Calculated properties

Within PBEsol+DMFT, orthorhombic Co6 Sn3 Ti2 Zr1 (Immm) is found to have a γel of 81.37 mJ/(mol K²).